Calculated properties

r2SCAN gives Ni8Pt2Zn (#12) a nearest neighbours (Ni–Ni) of 2.44 Å, a nearest neighbours (Ni–Zn) of 2.48 Å and a nearest neighbours (Ni–Pt) of 2.50 Å.
r2SCAN predicts that CaZrTi2O7 (#5) has an elastic constant (C46) of 13.5 GPa.
anisotropic Eliashberg theory in r²SCAN predicts that Sr2Cu6P5 (#139) has a superconducting temperature by anisotropic Eliashberg theory in r2SCAN, with any correction for spin-orbit coupling of 0.6 K.
r²SCAN + spin-orbit coupling predicts that holes in Ba4SrTe5 (R-3m) has a Seebeck coefficient at 300 K (doping 1e+18 per cm³) of 478 μV/K, a Seebeck coefficient at 300 K (doping 1e+19 per cm³) of 283 μV/K, a Seebeck coefficient at 300 K (doping 1e+20 per cm³) of 105 μV/K and a Seebeck coefficient at 300 K (doping 1e+21 per cm³) of 38 μV/K.
r2SCAN predicts that Sc8Ag2Sn (C2/m) has a plasma frequency of 1.43 eV, a rms Fermi velocity of 1.74 ×10⁵ m/s, a resistivity times mean free path of 44.7 ×10⁻¹⁶ Ω m², a lowest plasma frequency of 1.06 eV, a highest plasma frequency of 1.80 eV and a resistivity times mean free path along best axis of 31.4 ×10⁻¹⁶ Ω m².
r2SCAN predicts that SrCaCoN2 (#12) has a bulk over shear modulus of 2.00, a longitudinal sound speed of 4.55 km/s, a transverse sound speed of 2.49 km/s, a mean sound speed of 2.78 km/s, a Debye temperature of 321 K and a minimum lattice thermal conductivity of 0.80 W/(m K).
PBEsol predicts that VPt14Ni (#123) has a density of states within about 0.4 eV of the Fermi level of 1.296 states/eV per atom, a spin polarisation near the Fermi level of -5.55 % and a largest spin moment on one atom of 0.587 μB.
r2SCAN predicts that CaLa3O4Se3 (#38) has an interband ε2 (0.5 eV) of 0.40, an interband ε2 (0.75 eV) of 0.43, an interband ε2 (1 eV) of 9.8, an interband ε2 (1.25 eV) of 10, an interband ε2 (1.5 eV) of 5.6 and an interband ε2 (2 eV) of 1.1.
r²SCAN+rVV10 with HSE06 band edges gives orthorhombic SrZnO2(001) on hexagonal BN(0001) a valence offset (film less substrate) of -0.425 eV and a conduction offset (film less substrate) of -2.09 eV.
r2SCAN predicts that RhGeO4 (#65) has a field gradient Vzz (Rh) of 9.15 ×10²¹ V/m², a field gradient's asymmetry (Rh) of 0.76, a field gradient Vzz (Ge) of 3.04 ×10²¹ V/m², a field gradient's asymmetry (Ge) of 0.78, a quadrupole coupling size (Ge) of 14.4 MHz and a highest NQR line (Ge) of 2.28 MHz.
r²SCAN + spin-orbit coupling gives holes in the valence band of Sr2WO5 (#15) a highest power factor over relaxation time (300 K) of 8.5 ×10¹⁰ W/(m K² s), a highest power factor over relaxation time (600 K) of 19 ×10¹⁰ W/(m K² s) and a highest power factor over relaxation time (900 K) of 27 ×10¹⁰ W/(m K² s).
r2SCAN predicts that CaMg4Pd15 (#123) has a plasma frequency of 4.64 eV, a rms Fermi velocity of 3.81 ×10⁵ m/s, a resistivity times mean free path of 11.0 ×10⁻¹⁶ Ω m², a lowest plasma frequency of 4.13 eV, a highest plasma frequency of 4.88 eV and a resistivity times mean free path along best axis of 10.2 ×10⁻¹⁶ Ω m².